| Formula | Symmetry | Method | Result |
|---|---|---|---|
| ZnIr2Se4 | Fd-3m | r2SCAN | principal component of the electric field gradient at the zinc site 0.00 ×10²¹ V/m²; principal component of the electric field gradient at the selenium site 2.69 ×10²¹ V/m²; ηQ(Se) 0.00 |
| RaGa2Po4 | I422 | r2SCAN+rVV10 | principal component of the electric field gradient at the polonium site -85.8 ×10²¹ V/m²; ηQ(Po) 0.23 |
| HSiTa2 | I4/mcm, #140 | r2SCAN | principal component of the electric field gradient at the hydrogen site 0.09 ×10²¹ V/m²; ηQ(H) 0.00; magnitude of e²qQ/h at the H site 0.0065 MHz; position of the highest-frequency peak in the hydrogen NQR spectrum 0.0048 MHz |
| B4W | P63/mmc, #194 | r2SCAN | principal component of the electric field gradient at the tungsten site -14.6 ×10²¹ V/m²; ηQ(W) 0.00 |
| HfMn2O8Ta | Cmmm, #65 | r2SCAN+U | principal component of the electric field gradient at the manganese site 4.46 ×10²¹ V/m²; ηQ(Mn) 0.70; magnitude of e²qQ/h at the Mn site 35.6 MHz; position of the highest-frequency peak in the manganese NQR spectrum 9.88 MHz; principal component of the electric field gradient at the hafnium site -13.6 ×10²¹ V/m²; ηQ(Hf) 0.81 |
| Al4Pd2Zn | P4/mmm, #123 | r2SCAN | principal component of the electric field gradient at the zinc site 3.02 ×10²¹ V/m²; ηQ(Zn) 0.00; magnitude of e²qQ/h at the Zn site 8.91 MHz; position of the highest-frequency peak in the zinc NQR spectrum 2.67 MHz; principal component of the electric field gradient at the aluminum site -1.19 ×10²¹ V/m²; ηQ(Al) 0.94 |
| Ca2La2MgO12Ti3 | P1, #1 | r2SCAN | principal component of the electric field gradient at the magnesium site -0.30 ×10²¹ V/m²; ηQ(Mg) 0.93; magnitude of e²qQ/h at the Mg site 1.46 MHz; position of the highest-frequency peak in the magnesium NQR spectrum 0.391 MHz |
| SrCa2 | Immm | r2SCAN | principal component of the electric field gradient at the strontium site -0.76 ×10²¹ V/m²; ηQ(Sr) 0.83; magnitude of e²qQ/h at the Sr site 5.59 MHz; position of the highest-frequency peak in the strontium NQR spectrum 0.877 MHz; principal component of the electric field gradient at the calcium site -0.11 ×10²¹ V/m²; ηQ(Ca) 0.53 |
| SnP3O9 | P312 | r2SCAN | principal component of the electric field gradient at the phosphorus site -6.79 ×10²¹ V/m²; ηQ(P) 0.85 |
| Tb7NiI12 | R-3 | r2SCAN+rVV10 | principal component of the electric field gradient at the nickel site -0.87 ×10²¹ V/m²; ηQ(Ni) 0.06; magnitude of e²qQ/h at the Ni site 3.42 MHz; position of the highest-frequency peak in the nickel NQR spectrum 1.71 MHz |
| Al2Ca2Zn | Immm, #71 | r2SCAN | principal component of the electric field gradient at the calcium site 0.97 ×10²¹ V/m²; ηQ(Ca) 0.40; magnitude of e²qQ/h at the Ca site 0.962 MHz; position of the highest-frequency peak in the calcium NQR spectrum 0.203 MHz; principal component of the electric field gradient at the zinc site 4.05 ×10²¹ V/m²; ηQ(Zn) 0.21 |
| Ba3Fe2HfO9 | P-3m1, #164 | r2SCAN+U | principal component of the electric field gradient at the iron site 0.27 ×10²¹ V/m²; ηQ(Fe) 0.00; principal component of the electric field gradient at the hafnium site -1.75 ×10²¹ V/m²; ηQ(Hf) 0.00; magnitude of e²qQ/h at the Hf site 142 MHz; position of the highest-frequency peak in the hafnium NQR spectrum 30.5 MHz |
| Al4Ca2InPt3 | P-4m2, #115 | r2SCAN | principal component of the electric field gradient at the calcium site 1.67 ×10²¹ V/m²; ηQ(Ca) 0.18; magnitude of e²qQ/h at the Ca site 1.64 MHz; position of the highest-frequency peak in the calcium NQR spectrum 0.351 MHz; principal component of the electric field gradient at the indium site -5.77 ×10²¹ V/m²; ηQ(In) 0.00 |
| Ba3O9ScSn2 | P-3m1, #164 | r2SCAN | principal component of the electric field gradient at the scandium site -0.12 ×10²¹ V/m²; ηQ(Sc) 0.00; magnitude of e²qQ/h at the Sc site 0.662 MHz; position of the highest-frequency peak in the scandium NQR spectrum 0.142 MHz; principal component of the electric field gradient at the tin site 0.56 ×10²¹ V/m²; ηQ(Sn) 0.00 |
| Au2MgSn | Pm, #6 | r2SCAN | principal component of the electric field gradient at the magnesium site 0.22 ×10²¹ V/m²; ηQ(Mg) 0.70; magnitude of e²qQ/h at the Mg site 1.04 MHz; position of the highest-frequency peak in the magnesium NQR spectrum 0.290 MHz; principal component of the electric field gradient at the tin site 8.80 ×10²¹ V/m²; ηQ(Sn) 0.35 |
| AuMg2SrZn | I4mm, #107 | r2SCAN | principal component of the electric field gradient at the strontium site 3.53 ×10²¹ V/m²; ηQ(Sr) 0.00; magnitude of e²qQ/h at the Sr site 26.0 MHz; position of the highest-frequency peak in the strontium NQR spectrum 4.34 MHz; principal component of the electric field gradient at the magnesium site 0.47 ×10²¹ V/m²; ηQ(Mg) 0.09 |